First-principles data

At the PET-OMAD-S (machine-learned potential) level, Mn2MoSi [Fm-3m, No. 225] shows a unit cell volume (16 atoms) of 187.6 Å³. According to HSE, AlAs5Ga2Tl2 [I-4m2, No. 119] has a unit cell volume of 513.1 Å³, a number of atoms in the cell of 20 and a volume per atom of 25.66 Å³. At the r²SCAN+rVV10 level, NdO6RbTa2 [Pmma, No. 51] shows a unit cell volume (20 atoms) of 259.6 Å³ and a volume per atom of 12.98 Å³. According to GGA-PBEsol, half-Heusler GePtTi has a volume of the conventional unit cell (12 atoms) of 207.5 Å³ and a volume per atom of 17.29 Å³. According to GGA-PBEsol, Nb3VAu2 [P1] has a unit-cell volume of 98.83 Å³ and a number of atoms in the cell of 6. At the MACE-MPA-0 (machine-learned potential) level, Sn2V [P6422, No. 181] shows a volume of the conventional unit cell (Z = 3) of 179.5 Å³. According to r²SCAN, Ga3NiTa2 [P63/mmc, No. 194] has a unit-cell volume (12 atoms) of 172.4 Å³. According to vdW-DF-cx, Pd5Sr [P6/mmm, No. 191] has a unit cell volume (6 atoms) of 109.1 Å³ and a volume per atom of 18.18 Å³. According to r²SCAN+rVV10, CaCl2 [Pbcn, No. 60] has a volume of the conventional unit cell of 326.5 Å³ and a number of formula units Z of 4. According to GGA-PBEsol, Bi2O10Te3 [C2/c, No. 15] has a cell volume (Z = 4) of 951.1 Å³. According to GGA-PBEsol, LaSeF [P-6m2] has a unit-cell volume (3 atoms) of 61.90 Å³. According to PET-OMAD-S (machine-learned potential), CrO6W [P4cc, No. 103] has a unit-cell volume (16 atoms) of 203.9 Å³. At the SevenNet-0 (machine-learned potential) level, AlN2W [P3m1, No. 156] shows a unit cell volume of 46.54 Å³ and a number of formula units Z of 1. According to r²SCAN, CoNi2Sn2 [Pnma] has a unit cell volume of 299.0 Å³ and a number of formula units Z of 4. According to MACE-MPA-0 (machine-learned potential), BIn4P4Sb [Imm2, No. 44] has a cell volume (20 atoms) of 496.1 Å³. According to r²SCAN0, orthorhombic Cs2O4S has a volume of the conventional unit cell (Z = 4) of 561.4 Å³. According to GGA-PBE, C3TaTi2 [Immm, No. 71] has a unit cell volume (12 atoms) of 126.8 Å³. According to r²SCAN, Zr3Pt4As4 [I-42m] has a cell volume (Z = 2) of 458.1 Å³ and a volume per atom of 20.82 Å³. According to LDA, Co2FeGa [Fm-3m, No. 225] has a cell volume V of 172.8 Å³ and a number of formula units Z of 4. At the r²SCAN level, Co3Rh [P63/mmc, No. 194] shows a volume of the unit cell of 93.04 Å³, a number of formula units Z of 2 and a volume per atom of 11.63 Å³. At the PET-OMAD-S+D3(BJ) (machine-learned potential) level, Al2GaN4Sc [P-42m, No. 111] shows a unit cell volume of 91.07 Å³ and a number of formula units Z of 1. At the GGA-PBEsol level, Pb3S2Se2Sn [C2/m, No. 12] shows a volume of the conventional unit cell (16 atoms) of 423.2 Å³. At the r²SCAN+rVV10 level, Cl5H4K [I-42m, No. 121] shows a unit cell volume of 463.0 Å³ and a number of formula units Z of 2. At the HSE level, Se2Te [P41212, No. 92] shows a unit-cell volume of 382.1 Å³, a number of formula units Z of 4 and a volume per atom of 31.84 Å³.